DFT results

formula	symmetry	case	method	remark	result	experiment
Ti5Mn4Co	#123	-	r2SCAN meta-GGA	-	magnetic moment per atom 0.2 μB per atom	-
CuMgInTe3	#8	-	r²SCAN with spin–orbit coupling	-	valence-band split-off energy 0.45 eV; valence-band spin splitting Δ_v 2 meV; coefficient α of the SOC-induced valence-band spin splitting 0.29 eV Å; energy separation of the spin-split conduction bands 3 meV; spin-splitting coefficient α_CB 0.37 eV Å	-
VMoO5	Cm	-	r²SCAN+U	-	electron band mass 2.60 mₑ	-
orthorhombic Ni2Si	-	-	r2SCAN meta-GGA	-	unscreened Drude plasma frequency ħω_p 4.42 eV; minimum unscreened plasma energy over polarizations 4.24 eV; lowest plasmon excitation energy 21.58 eV; LSPR quality factor −ε′/ε″ (λ = 633 nm) 0.06; solar absorptance of an opaque sample 44 %; daylight transmission at 10 nm thickness 28 %	plasma energy = 2.4 eV (optical)
TiCu3S4	#121	-	r2SCAN meta-GGA	-	E_f -0.8 eV atom⁻¹	-
monoclinic ZrO2	-	F–N defect pair (FO–NO)	PBE0	F_O–N_O(+6) may not be converged; F_O–N_O(+5) may not be converged	(6+/5+) thermodynamic transition level above the valence band edge 1.19 eV	-
CaAu3Sn3	#11	-	r2SCAN meta-GGA	-	main component V_zz of the EFG tensor at Ca -1.71 ×10²¹ V/m²; asymmetry parameter η of the Ca EFG tensor 0.46; magnitude of the Ca quadrupole coupling constant 1.69 MHz; highest Ca NQR frequency 0.353 MHz	-
Tl2InGaSe4	#82	-	r²SCAN with spin–orbit coupling	-	valence-band spin splitting Δ_v 2 meV; energy separation of the spin-split conduction bands 260 meV	-
ThRhP	#194	-	r2SCAN meta-GGA	-	main component V_zz of the EFG tensor at Th -4.69 ×10²¹ V/m²; asymmetry parameter η of the Th EFG tensor 0.00; magnitude of the Th quadrupole coupling constant 353 MHz; highest Th NQR frequency 106 MHz; main component V_zz of the EFG tensor at Rh 18.8 ×10²¹ V/m²; asymmetry parameter η of the Rh EFG tensor 0.00	-
K2CdSnS4	#121	+1% biaxial strain in the (110) plane	HSE06 hybrid DFT	-	calculated VBM–CBM gap 3.1 eV	unstrained K2CdSnS4 (monoclinic): band gap = 2.2 eV
CoPt7	#225	-	r²SCAN with spin–orbit coupling	-	orbital moment of Co for a-axis magnetisation 0.044 μB	-
Pnma NiSi(001) on P-62m TaN(10-11)	-	-	r²SCAN+rVV10	-	work of separation 2.73 J/m²; minimum interfacial distance 1.89 Å; contact potential difference Φ(NiSi) − Φ(TaN) 0.37 eV	-
Ag3TeSe	#166	-	r²SCAN+rVV10	-	shortest Ag–Se distance 2.47 Å; shortest Ag–Te distance 2.61 Å	-
Cd4ZnS5	#160	S antisite on the Zn site (SZn)	r²SCAN with HSE06 band edges	-	(2+/+) thermodynamic transition level above the valence band edge 0.04 eV; (2+/+) thermodynamic transition level below the conduction band edge 2.15 eV; (+/0) thermodynamic transition level above the valence band edge 0.65 eV; (+/0) thermodynamic transition level below the conduction band edge 1.55 eV; (0/-) thermodynamic transition level above the valence band edge 1.81 eV; (0/-) thermodynamic transition level below the conduction band edge 0.39 eV	-
Ir2CuZn5	I4/mmm	-	GGA-PBEsol	-	density of states N(E) averaged over approximately E_F ± 0.2 eV 0.386 states/eV per atom	-
HfAu4Ga	Cmmm	(100) surface, 7.3 Å film	HSE06 hybrid DFT	-	vacuum work function 4.8 eV	-
NaCu3Te2	#166	-	r2SCAN meta-GGA	-	average Bader charge of Na 0.84 e; average Bader charge of Cu 0.18 e; average Bader charge of Te -0.70 e	-
P-43m Cu3TaS4(100) on P4/nmm LiOH(001)	-	-	r²SCAN+rVV10	-	minimum interfacial distance 2.18 Å	-
BiInS2	#11	-	r²SCAN+rVV10	-	elastic constant C46 5.1 GPa	-
Sm3OsO7	#63	-	r2SCAN meta-GGA	-	number of 5d electrons per samarium atom in filled states 1.2; band center ε_5d − E_VBM of occupied Sm states -3.40 eV; number of 5d electrons per osmium atom in filled states 5.3; band center ε_5d − E_VBM of occupied Os states -4.27 eV; number of 2p electrons per oxygen atom in filled states 4.9; band center ε_2p − E_VBM of occupied O states -3.11 eV	-
BeAlVSiO4(PO4)	#143	-	r²SCAN+U	-	calculated direct gap E_g^dir 2.74 eV	-
BaSrTe2	#123	-	r²SCAN+rVV10	-	magnetic moment per atom 0.0 μB per atom	-
BaSrBiSbO6	#146	-	r2SCAN meta-GGA	-	maximum Pockels coefficient r_max 3.34 pm/V; largest EO figure of merit n³r 34.3 pm/V; maximum electro-optic figure of merit n³r/ε (ε along the field) 1.15 pm/V	-
Y3Mg3Pd2Zn	#189	-	r2SCAN meta-GGA	-	ρλ along the worst axis 25.5 ×10⁻¹⁶ Ω m²	-
Hf3TiC4	#65	double counting: fixed, bands: r2scan, kelvin: 600	r²SCAN+DMFT at 600 K with a fixed double counting	-	relative DMFT spectral weight of the magnetic ions at the poorer gap edge (taken as 0 for no gap or a gap set by a wide band) 0.00 %	-
Bi2O2Se (112) [I4/mmm]/Ba2HfS4 (110) [I4/mmm]	-	-	r²SCAN+rVV10 with HSE06 band edges	-	valence-band edge of Bi2O2Se above that of Ba2HfS4 0.15 eV	-
InAlP2	#122	-3% biaxial strain in the (001) plane	GGA-PBEsol	-	lowest zone-center optical phonon frequency (negative if imaginary) 74.56 cm⁻¹	-
Co5Ni	#65	-	r2SCAN meta-GGA	-	atomic volume 11 Å^3/atom	-
C4H7ClN2Na2O4S	#74	C vacancy (VC), site 8h at 0 0.18 0.28	r²SCAN+rVV10 with HSE06 band edges	-	(+/0) thermodynamic transition level above the valence band edge 0.65 eV; (+/0) thermodynamic transition level below the conduction band edge 3.21 eV; (0/-) thermodynamic transition level above the valence band edge 1.53 eV; (0/-) thermodynamic transition level below the conduction band edge 2.32 eV; (-/2-) thermodynamic transition level above the valence band edge 3.05 eV; (-/2-) thermodynamic transition level below the conduction band edge 0.80 eV	-
Na15Ba12AgAs16	Cm	-	HSE06 hybrid DFT	-	calculated VBM–CBM gap 0.5 eV	-
ErYO2Br2	P4mm	-	r²SCAN+rVV10	-	hole eff. mass (ab plane) 2.2 mₑ; m_h* along c 1.1 mₑ	-
Sc5Pb3	P63/mcm	(10-10) surface	r2SCAN meta-GGA	-	surface formation energy 1.2 J/m²	-